Crystal & Symmetry & Functional & Energy relative to the I212121 ordering [meV atom⁻¹] \\
\hline
KAlSeTe & P2₁ & HSE & -13.28 \\